Simulation summary

Crystal, Space group, Method, E_f [eV atom⁻¹]
rhombohedral BaNi4O8, "R-3m, No. 166", r2SCAN+U, -1.2
tetragonal B2Fe5Hf2W, "P4/mbm, No. 127", r2SCAN, -0.2
Fe3Zn, Pm-3m, r2SCAN, 0.0
monoclinic ordered In0.5GaAl0.5O3, "C2/m, No. 12", PBEsol, -2.1
tetragonal As3B7N4, "I-4m2, No. 119", r2SCAN, -0.2
tetragonal Au2Br4Zn, "I-42m, No. 121", r2SCAN+rVV10, -0.3
hexagonal Te2VZr6, "P-62m, No. 189", r2SCAN, -0.5
tetragonal AgLiO4S, "I-4, No. 82", r2SCAN+D3(BJ), -1.5